WCo$_{7}$ [P-6m2, #187] by DFT-r2SCAN => volumetric mass density 11.2 g/cm3
Sc$_{3}$Ni$_{8}$Zn$_{5}$ [Pm-3m, #221] by DFT-r2SCAN => volumetric mass density 7.48 g/cm3, cohesive energy of the solid 3.90 eV per atom, DOS at the Fermi level 0.615 per eV per atom
NbNiGe [I4/mmm, #139] by DFT-r2SCAN => volumetric mass density 8.709 g/cm3, average nearest-neighbour interatomic distance 2.488 Å, a-axis length 3.634 Å, c-axis length 12.95 Å, shortest Ni–X distance (X any atom) 2.406 Å
Ba3InO [Pm-3m], +1% biaxial strain in the (001) plane by DFT-r2SCAN => volumetric mass density 5.343 g/cm3, average nearest-neighbour interatomic distance 2.982 Å, shortest O–X distance (X in the first shell) 2.727 Å, longest O–neighbour distance in the first coordination sphere 2.781 Å, strain perpendicular to the (001) plane -0.946 %